compound	space group	functional	result
orthorhombic CaTiN2	Cmc21	DFT-r2SCAN	unit-cell volume 221.0 Å³; number of atoms in the cell 16
Mo2N	Pmmn	DFT-HSE06	unit-cell volume 70.20 Å³; number of formula units Z 2; volume per atom 11.70 Å³
tetragonal MgZnCdBeSe4	I-4	DFT-PBEsol	unit-cell volume (Z = 2) 366.7 Å³
trigonal Y2AgGa3	P3m1	DFT-r2SCAN	unit-cell volume (6 atoms) 125.2 Å³; volume per atom 20.87 Å³
monoclinic Cd5Se3Te2	C2/m	DFT-r2SCAN	unit-cell volume 502.4 Å³; number of atoms in the cell 20; volume per atom 25.12 Å³
rhombohedral Cs2SnS2O8	R-3m	DFT-r2SCAN	unit-cell volume (hexagonal axes) 648.9 Å³; number of formula units Z 3
orthorhombic MgTiN2	Fdd2	DFT-r2SCAN	unit-cell volume 313.0 Å³; number of formula units Z 8
tetragonal CaGa2Sb	P4/mmm	SevenNet-l3i5 (machine-learned potential)	unit-cell volume 95.73 Å³; number of formula units Z 1; volume per atom 23.93 Å³
tetragonal Ca2ZrTiO6	P4/mmm	DFT-PBEsol	unit-cell volume 126.3 Å³; number of formula units Z 1
TiTaFe2	Fm-3m	EAM (force field)	unit-cell volume (Z = 4) 220.7 Å³; volume per atom 13.79 Å³
rhombohedral Na5Sn2	R-3m	DFT-r2SCAN	unit-cell volume (hexagonal axes, 21 atoms) 564.1 Å³
cubic V6AlSn	Pm-3	SevenNet-l3i5 (machine-learned potential)	unit-cell volume (Z = 1) 117.4 Å³; volume per atom 14.67 Å³
tetragonal CrNi2Ag	P4/mmm	DFT (LDA)	unit-cell volume 46.95 Å³; number of formula units Z 1
EuCrO4	I41/amd	DFT-PBEsol	unit-cell volume (Z = 4) 335.2 Å³
Ti2MnNi2CoAl2	P-4m2	HISS	unit-cell volume 97.06 Å³; number of formula units Z 1
tetragonal SrBeSi2As4	I-4	PET-MAD-S 1.6 (machine-learned potential)	unit-cell volume (Z = 2) 370.6 Å³; volume per atom 23.16 Å³